According to PET-OMAD-S (machine-learned potential), Ba5Ga5Cd (No. 187) has a cell volume V (Z = 1) of 331.2 Å³.
According to r2SCAN, RbFe2SeS2 (No. 63) has a unit cell volume of 604.3 Å³ and a number of atoms in the cell of 24.
At the r2SCAN level, phi-AgIn2 (I4/mcm) shows a unit cell volume of 268.9 Å³, a number of formula units Z of 4 and a volume per atom of 22.41 Å³.
According to GFN1-xTB (tight binding), GeSi2 (No. 8) has a cell volume of 546.4 Å³ and a number of atoms in the cell of 24.
At the rSCAN level, LiHfPtGa (No. 216) shows a unit-cell volume (16 atoms) of 245.4 Å³.
At the r2SCAN+rVV10 level, PbPuTe2 (No. 166) shows a cell volume (hexagonal axes, Z = 3) of 404.0 Å³.
According to HSE06+D3(BJ), C5H10N10S2 (No. 2) has a unit cell volume of 647.5 Å³ and a number of atoms in the cell of 54.
At the PET-MAD-S 1.6 (machine-learned potential) level, SrNiCl6 (No. 166) shows a conventional cell volume (hexagonal axes, 24 atoms) of 580.8 Å³.
At the r2SCAN level, RuS2 (Pnnm) shows a unit cell volume of 92.15 Å³, a number of formula units Z of 2 and a volume per atom of 15.36 Å³.
At the r2SCAN level, Sc2AgSi3 (No. 69) shows a unit cell volume of 845.8 Å³, a number of atoms in the cell of 48 and a volume per atom of 17.62 Å³.
At the r2SCAN+U+rVV10 level, Bi2VO4 (No. 139) shows a conventional cell volume (14 atoms) of 205.0 Å³.
At the HSE06 level, Ta2MoO6 (No. 136) shows a conventional cell volume of 207.8 Å³, a number of atoms in the cell of 18 and a volume per atom of 11.54 Å³.
At the PBEsol level, Ni8GeSi7 (No. 8) shows a cell volume (32 atoms) of 383.4 Å³.
At the r2SCAN level, Ga4As3Bi (No. 215) shows a conventional cell volume (8 atoms) of 199.3 Å³.
According to PBE, Y6Pd2Al (Immm) has a unit cell volume (Z = 4) of 953.3 Å³.
At the r2SCAN+D3(BJ)-ATM level, Si2CO6 (No. 21) shows a cell volume V of 206.1 Å³, a number of atoms in the cell of 18 and a volume per atom of 11.45 Å³.
At the vdW-DF-cx level, TlHS (No. 36) shows a cell volume (12 atoms) of 254.9 Å³ and a volume per atom of 21.24 Å³.
According to LDA, InAlN2 (No. 6) has a unit cell volume of 201.5 Å³ and a number of formula units Z of 4.
At the HSE06 level, CuNi5Al2 (I4/mmm) shows a cell volume of 177.7 Å³, a number of formula units Z of 2 and a volume per atom of 11.11 Å³.
According to r2SCAN+rVV10, chalcopyrite CuGaSe2 has a cell volume (16 atoms) of 344.3 Å³ and a volume per atom of 21.52 Å³.
At the r2SCAN+rVV10 level, SrPbCdF6 (No. 164) shows a unit cell volume of 274.7 Å³ and a number of formula units Z of 2.
According to N12, BaMg2P2 (No. 164) has a unit cell volume (Z = 1) of 119.2 Å³ and a volume per atom of 23.84 Å³.
According to r2SCAN+U+rVV10, FeAsO4 (P-1) has a unit cell volume (12 atoms) of 156.0 Å³.
According to r2SCAN, Co2NiCuAl4 (Pmm2) has a unit cell volume of 94.08 Å³ and a number of formula units Z of 1.
According to GAM, CrNb3C2N2 (No. 156) has a unit-cell volume of 83.31 Å³ and a number of formula units Z of 1.
According to SevenNet-l3i5 (machine-learned potential), W2GeSiO8 (I-4) has a unit cell volume of 246.2 Å³, a number of formula units Z of 2 and a volume per atom of 10.26 Å³.
According to HSE12, RbNa2Sc3Se6 (No. 8) has a volume of the unit cell of 602.2 Å³ and a number of formula units Z of 2.
At the rev-vdW-DF2 level, AlN shows a conventional cell volume (Z = 2) of 42.36 Å³ and a volume per atom of 10.59 Å³.
According to HSEsol, CuGe2P3 (No. 8) has a volume of the unit cell (Z = 2) of 225.1 Å³.
At the r2SCAN level, Sc2Ga3Sn3 (Pmmm) shows a volume of the conventional unit cell of 166.2 Å³ and a number of atoms in the cell of 8.
According to r2SCAN+rVV10, cubic CsSrCl3 has a volume of the unit cell of 177.8 Å³ and a number of atoms in the cell of 5.
According to r2SCAN, CaAg2O4 (No. 88) has a cell volume (28 atoms) of 354.8 Å³.